[r2SCAN meta-GGA] PrRe2 (space group P6_3/mmc): mean atoms-in-molecules (AIM) basin volume for Pr = 18.0 Å^3, mean atoms-in-molecules (AIM) basin volume for Re = 20.5 Å^3
[r2SCAN+U] BiCrSnO6 (space group P4_2nm), at 600 K: lattice thermal conductivity = 8.9 W m-1 K-1, phonon thermal conductivity of the isotopically pure crystal = 9.0 W m-1 K-1, κ_lat (grain size 100 nm) = 5.8 W m-1 K-1, thermal diffusivity of the lattice = 2.8 mm²/s, volumetric heat capacity at constant volume = 3.21 MJ/(m³ K), heat-capacity-weighted anharmonic linewidth (% of frequency) = 2.0
[HSE06 hybrid DFT] TiCoPdGa (space group I-4m2), neutral Ti vacancy, 32-atom cell, from the pure elements (remark: doubtful: it includes the strain energy of another functional's geometry): formation enthalpy = 2.91 eV
[DFT (PBEsol)] Fe3CoSi4 (space group R3): volume per atom = 10.7 A^3/atom
[r2SCAN meta-GGA] BiInO3 (space group Pnma): specific heat c at T = 300 K = 0.287 J/g·K
[r2SCAN + spin-orbit coupling] Bi3ScS6 (space group R-3), holes (remark: The undoped crystal's own electrons and holes change the coefficient by 10 μV/K or more up to 10¹⁸ per cm³ at 900 K, and the second set's often at heavier doping and lower temperature too. Those values hang on the gap, and on giving electrons and holes the same relaxation time. r2SCAN usually makes a gap too narrow. HSE06 gives these bands a gap of 1.78 eV): peak thermoelectric power factor per relaxation time at 300 K = 20 ×10¹⁰ W/(m K² s), peak thermoelectric power factor per relaxation time at 600 K = 25 ×10¹⁰ W/(m K² s), peak thermoelectric power factor per relaxation time at 900 K = 27 ×10¹⁰ W/(m K² s)
[r2SCAN meta-GGA] Ti6CN (space group P-31c): bare conduction-electron plasma energy Ep = 1.78 eV, smallest principal Drude plasma energy ħω_p = 1.66 eV, lowest volume plasmon energy Ep = 17.30 eV, plasmonic FOM (−Re ε/Im ε) at 633 nm = 0.04, fraction of incident sunlight absorbed by an opaque specimen = 45 %, visible light transmittance of a 10 nm film = 25 %
[r2SCAN meta-GGA] Zr4NbC5 (space group C2/m): electron-phonon resistivity at 300 K = 22.4 micro-ohm cm